Simulation summary

compound	symmetry	method	result
Cs$_6$RaBr$_8$	No. 148	r2SCAN+rVV10	energy above hull (E$_{hull}$) 60 meV per atom; cohesive energy E$_c$ 3.30 eV/atom; mass per unit volume 4.07 g/cm^3; spin-orbit-corrected formation energy per atom -2.088 eV/atom
Ti7C6	R-3	r²SCAN	total magnetic moment per atom 0.00 μ_B/atom
MgAl4	Immm	r²SCAN	bare intraband plasma frequency ħω_p 10.44 eV; smallest principal Drude plasma energy ħω_p 10.10 eV; lowest plasmon frequency 14.95 eV; localised surface plasmon Q factor (−ε$_1$/ε$_2$) for 633 nm light 1.8; fraction of incident sunlight absorbed by an opaque specimen 11 %; luminous transmittance of a 10 nm thick film 9 %
Ca$_2$MgSn	No. 123	r²SCAN	absorption cross section per unit volume of a small sphere in water from 400 to 700 nm 20 μm²/μm³; absorption cross section per unit volume of a small sphere in water from 700 to 1350 nm 7.2 μm²/μm³